L12 Co₃Pt
functional: r2SCAN meta-GGA
unit cell volume (Z = 1): 48.84 Å³
volume per atom: 12.21 Å³